Simulation summary

Q: What does HSE06 give for SmGdO2S (P3m1) (remark: 4f levels left out)?
A: The calculated electronic band gap is 4.03 eV.

Task: estimate the r²SCAN result for a MoSc gate on a-ZrO$_{2}$ (remark: a learned potential made the glass; this method failed a lab check: effective work function on HfO₂).
Answer: effective work function (EWF) 3.607 eV

Q: What does r2SCAN+rVV10 give for monoclinic PaSc$_{2}$Na$_{2}$Se$_{6}$ (C2/m, no. 12)?
A: The electron effective mass for density of states calculations is 1.4 m₀, the conduction-band effective DOS at 300 K is 4.3e+19 per cm³, the energy difference from the first conduction band to the next with the same spin is 0.12 eV, the separation between the spin-up and spin-down conduction band minima is 0.09 eV, the effective mass (holes) is 46 m₀ and the hole density-of-states effective mass is 13 m₀.

Q: What does r2SCAN + spin-orbit coupling give for holes in the valence band of orthorhombic VCuRb$_{2}$S$_{4}$ (Fddd, no. 70) (remark: The undoped crystal's own electrons and holes change the coefficient by 10 μV/K or more up to 10¹⁸ per cm³ at 900 K, and the second set's often at heavier doping and lower temperature too. Those values hang on the gap, and on giving electrons and holes the same relaxation time. r2SCAN usually makes a gap too narrow)?
A: The maximum S²σ/τ at 300 K is 17 ×10¹⁰ W/(m K² s), the maximum S²σ/τ at 600 K is 31 ×10¹⁰ W/(m K² s) and the maximum S²σ/τ at 900 K is 39 ×10¹⁰ W/(m K² s).

Task: estimate the r2SCAN shifted to the HSE06 gap result for Ho3CuGeS7 (P63).
Answer: n$_{∞}$ 2.60, optical permittivity ε$_{opt}$ 6.76, index of refraction at 589 nm 2.76, long-wavelength birefringence 0.043, Δn(589 nm) 0.062 and Abbe's number 13

Q: What does MS2 give for Heusler AlTiNi$_{2}$?
A: The E$_{form}$ is -0.60 eV/atom.

Q: What does r2SCAN+U give for monoclinic CaTiWP$_{3}$O$_{12}$ (Cc, no. 9)?
A: The average QTAIM charge of Ca is 1.69 e, the average QTAIM charge of Ti is 2.18 e, the average QTAIM charge of W is 2.66 e, the average QTAIM charge of P is 3.91 e and the average QTAIM charge of O is -1.52 e.

Task: estimate the r²SCAN result for triclinic Nb$_{2}$Cu$_{3}$O$_{8}$ (P$\bar{1}$, no. 2).
Answer: E$_{form}$ -1.88 eV/atom